monoclinic MnFe3P4 (Pm, #6)
functional: r2SCAN
elastic constant C11: 358 GPa
elastic constant C12: 88.1 GPa
elastic constant C13: 84.8 GPa
elastic constant C22: 225 GPa
elastic constant C23: 87.0 GPa
elastic constant C33: 360 GPa

a-(ZnO)0.19(TeO2)0.81
functional: r2SCAN+rVV10
remark: a learned potential made the glass
dens.: 5.54 g/cc

Li2NbO3 (C2/m)
functional: HSE06 + SOC
intrinsic S(900 K) along the σ_max axis: -168 μV K⁻¹
intrinsic thermopower along the second most conductive direction at 900 K: 656 μV K⁻¹
intrinsic thermopower along the third most conductive direction at 900 K: -656 μV K⁻¹

Pt2B (0001) (P63/mmc)/Rb2Se3 (110) (Cmc21) interface
functional: r2SCAN+rVV10
minimum interfacial distance: 2.50 Å
potential step due to the interface dipole: 1.72 eV

tetragonal MnGaTaO6 (P42nm, #102)
functional: r2SCAN+U
mean local plus induced spin moment per Mn atom: 3 μ_B

tetragonal La2Rh3CuGa4 (P-4m2, #115)
functional: r2SCAN
Im ε_inter at ħω = 3 eV: 9.3
Im ε_inter at ħω = 5 eV: 6.0

rhombohedral Nb2Mn3Sn (R-3m, #166), cell parameters taken from Nb2Mn3Ge
functional: BLYP
magnetic moment per atom: 0.52 μB/atom

cubic MnZnFe4O8 (F-43m, #216), substitutional Cd impurity at the Fe site (Cd_Fe), 1 in every 8 substituted
functional: r2SCAN+rVV10
total magnetization of the cell: 44 μ_B
largest local magnetic moment (spin contribution): 4.184 μ_B

orthorhombic Nb3Rh2Ir3 (Immm, #71)
functional: r2SCAN
orbital-resolved DOS at E_F for Nb 4d (eV⁻¹ per Nb atom): 0.87
orbital-resolved DOS at E_F for Rh 4d (eV⁻¹ per Rh atom): 0.51
orbital-resolved DOS at E_F for Ir 5d (eV⁻¹ per Ir atom): 0.53

MoPtNi2 (I4/mmm), neutral Pt vacancy, 32-atom cell, from the pure elements
functional: r2SCAN+rVV10
E_f: 2.54 eV

tetragonal CeRhC2 (P43, #78)
functional: r2SCAN
logarithmic derivative of the magnetic moment with respect to volume: 0.95
bulk modulus (K): 140 GPa

tetragonal LiCuO (I4/mmm, #139), substitutional N impurity at the O site (N_O)
functional: r2SCAN with HSE06 band edges
ZPL position for hole capture by a center of charge -1: 1.18 eV
structural relaxation energy after a defect of charge -1 captures a hole: 0.23 eV
⟨ħω⟩ (h⁺ capture, initial q = -1): 66 meV
lower bound on the Huang–Rhys factor S for hole capture in charge state -1: 3.4
classical energy barrier for hole capture by multiphonon emission at charge -1: 1.00 eV
vertical emission energy for radiative hole capture by the -1 state: 0.95 eV

orthorhombic CoAl2 (Fddd, #70)
functional: r2SCAN
heat of formation: -0.37 eV/atom

rhombohedral Ca2MnPuO6 (R-3, #148)
functional: r2SCAN+U shifted to the HSE06 gap
n(0): 2.55
optical dielectric constant: 6.51
589 nm refractive index: 3.19
birefringence Δn at long wavelengths: 0.069
birefringence Δn at 589 nm: 0.178
direct absorption onset at α = 1 μm⁻¹: 2.37 eV

rock-salt yttrium monoxide
functional: PBEsol
shear modulus: 91 GPa
E: 230 GPa

orthorhombic AgTaS3 (Cmcm, #63), substitutional Pm impurity at the Ag site (Pm_Ag), in the growth environment that most promotes this defect
functional: r2SCAN with HSE06 band edges
remark: further charges may be stable
formation energy at the VBM for charge state +2: 1.48 eV
formation energy at the VBM for charge state +1: 1.76 eV
formation energy at the VBM for charge state 0: 2.12 eV

rhombohedral GeSi6C (R3m, #160)
functional: r2SCAN
softest optical mode frequency at q = 0 (negative if unstable): 91.31 1/cm

monoclinic NiCoS4 (P21/c, #14)
functional: r2SCAN
d_NN(S–S): 2.08 Å
distance between the nearest cobalt and sulfur atoms: 2.29 Å
distance between the nearest nickel and sulfur atoms: 2.39 Å

triclinic C27H27NO4 (P1, #1)
functional: HSE06
calculated bandgap: 4.88 eV

La3RhAl3Ge2 (P-62m)
functional: PBEsol
calculated bandgap: 0.00 eV

tetragonal Pr2BiO2 (I4/mmm, #139), (103) face
functional: r2SCAN
γ_surf: 0.77 J m⁻²

BN (R-3m)
functional: rev-vdW-DF2
heat of formation: -1.34 eV/atom
experiment: BN (hexagonal, P63/mmc): formation enthalpy = -60.7 kcal/mol (298 K, combustion calorimetry)

orthorhombic Na2LaTcN4 (Pmn21, #31)
functional: r2SCAN
La NQCC (absolute value): 27.0 MHz
highest La NQR frequency: 5.48 MHz
principal component of the electric field gradient at the technetium site: 6.21 ×10²¹ V/m²
EFG asymmetry parameter η at the Tc site: 0.63
Tc NQCC (absolute value): 19.4 MHz
highest Tc NQR frequency: 3.12 MHz

tetragonal CaScPt (P4/nmm, #129)
functional: r2SCAN
incompressibility: 59 GPa

Ho0.75Gd0.25TaO4 (P2/c, #13), randomly substituted solid solution
functional: r2SCAN
average magnitude of the local Gd spin moment (atomic spheres, Ho 4f moments excluded): 6.87 μ_B

BeCdSi2As4 (I-4), at 300 K
functional: r2SCAN
lattice heat conductivity: 17 W/mK
monoisotopic lattice thermal conductivity: 17 W/mK
κ_L at 100 nm grain size: 6.1 W/mK
phonon thermal diffusivity: 9.8 mm²/s
ρc_v: 1.69 MJ/(m³ K)
heat-capacity-weighted relative anharmonic linewidth (% of phonon frequency): 0.51

tetragonal PdCuZnAl (P4mm, #99), (110) face, 8.6 Å thick layer
functional: r2SCAN+D3(BJ)
work function φ: 4.80 eV

rhombohedral Na2PbVCl6 (R3, #146)
functional: r2SCAN+U+rVV10
electron effective mass in the ab plane: 1.2 m₀
electron mass parallel to the c-axis: 1.2 m₀

tetragonal thorium diantimonide (P4/nmm, #129)
functional: r2SCAN+rVV10
d_NN(Sb–Sb): 3.10 Å
distance between the nearest thorium and antimony atoms: 3.21 Å

tetragonal Sr2IrCu3Ge4 (P-4m2, #115)
functional: r2SCAN
principal component of the electric field gradient at the strontium site: -1.07 ×10²¹ V/m²
EFG asymmetry parameter η at the Sr site: 0.97
Sr NQCC (absolute value): 7.88 MHz
highest Sr NQR frequency: 1.21 MHz

NaClF6 (R-3)
functional: PBEsol
calculated smallest direct gap: 2.979 eV

HgSnSe (Cmme), neutral Sn vacancy, 24-atom cell, from the pure elements
functional: LDA
E_f: 1.18 eV